{"compound": "ordered In0.5Al0.5O", "space_group": "R-3m, #166", "system": "N interstitial (N_{i})", "method": "DFT-r2SCAN", "ΔV on adding one N atom [Å3]": 12.5, "change in total magnetic moment of the cell on adding one N atom [Bohr magnetons]": 0.00}